Computed values

With r²SCAN with HSE06 band edges, we obtain for a lanthanum substitutional on strontium (LaSr) in double perovskite Sr2AlNbO6 (remark: further charges may be stable) a transition level ε(0/1+) measured from the VBM of 3.95 eV and a transition level ε(0/1+) measured down from the CBM of 0.56 eV.
With DD-RSH-CAM, we obtain for a chromium substitutional on aluminum (CrAl) in Al2 Ca1 F2 O8 Sr5 [Fmm2, No. 42] a transition level ε(2+/3+) measured from the VBM of 0.21 eV, a transition level ε(2+/3+) measured down from the CBM of 7.60 eV, a transition level ε(1+/2+) measured from the VBM of 1.36 eV, a transition level ε(1+/2+) measured down from the CBM of 6.45 eV, a transition level ε(0/1+) measured from the VBM of 3.53 eV and a transition level ε(0/1+) measured down from the CBM of 4.28 eV.
With r²SCAN with HSE06 band edges, we obtain for interstitial H in PdB2O4 [I-42d] a transition level ε(0/1+) measured from the VBM of 2.00 eV and a transition level ε(0/1+) measured down from the CBM of 0.92 eV.
Calculations on a cadmium interstitial (Cd_{i}) in Cd2 H2 O6 S1 [C2/c, No. 15] with HSE06 hybrid DFT (remark: further charges may be stable) yield a transition level ε(0/2+) measured from the VBM of 3.60 eV and a transition level ε(0/2+) measured down from the CBM of 0.97 eV.
Calculations on C on N's site in 4H-AlN [P63mc] (site 2a at 0 0 0.31) with r²SCAN with HSE06 band edges yield a transition level ε(1-/0) measured from the VBM of 1.97 eV and a transition level ε(1-/0) measured down from the CBM of 3.34 eV.
With DD-RSH-CAM, we obtain for S vacancy in Ga2TeS4 [I4/m] a transition level ε(0/2+) measured from the VBM of 0.65 eV, a transition level ε(0/2+) measured down from the CBM of 2.13 eV, a transition level ε(1-/0) measured from the VBM of 1.14 eV and a transition level ε(1-/0) measured down from the CBM of 1.65 eV.
With HSE06 hybrid DFT, we obtain for a strontium substitutional on hafnium neighboring a vacant oxygen site (SrHf–VO) in baddeleyite-type HfO2 a transition level ε(1-/0) measured from the VBM of 4.35 eV, a transition level ε(1-/0) measured down from the CBM of 1.33 eV, a transition level ε(2-/1-) measured from the VBM of 4.93 eV and a transition level ε(2-/1-) measured down from the CBM of 0.76 eV.
With DD-RSH-CAM, we obtain for interstitial Ta in ZnTa2O6 [P42/mnm] a transition level ε(1+/5+) measured from the VBM of 4.25 eV, a transition level ε(1+/5+) measured down from the CBM of 1.21 eV, a transition level ε(0/1+) measured from the VBM of 4.50 eV and a transition level ε(0/1+) measured down from the CBM of 0.96 eV.
With HSE06 hybrid DFT, we obtain for interstitial O in ErMoO4Cl [C2/m] (remark: 4f levels left out) a transition level ε(1+/2+) measured from the VBM of 0.72 eV, a transition level ε(1+/2+) measured down from the CBM of 3.04 eV, a transition level ε(0/1+) measured from the VBM of 0.92 eV, a transition level ε(0/1+) measured down from the CBM of 2.84 eV, a transition level ε(2-/0) measured from the VBM of 2.01 eV and a transition level ε(2-/0) measured down from the CBM of 1.75 eV.
Calculations on a hydrogen interstitial (H_{i}) in B1 Na3 P2 [P2_1/c, No. 14] with HSE06 hybrid DFT yield a transition level ε(1-/1+) measured from the VBM of 1.01 eV and a transition level ε(1-/1+) measured down from the CBM of 1.60 eV.
Calculations on a magnesium substitutional on terbium (MgTb) in Ag2 Er1 Se4 Tb1 [Cmm2, No. 35] with r²SCAN with HSE06 band edges (remark: 4f levels left out) yield a transition level ε(1-/0) measured from the VBM of 0.02 eV and a transition level ε(1-/0) measured down from the CBM of 1.80 eV.
Calculations on a vacant phosphorus site (VP) in Ga2 P4 Sr3 [C2/c, No. 15] (8f site at (0.16, 0.08, 0.58)) with DD-RSH-CAM (remark: further charges may be stable) yield a transition level ε(1-/0) measured from the VBM of 1.16 eV and a transition level ε(1-/0) measured down from the CBM of 0.79 eV.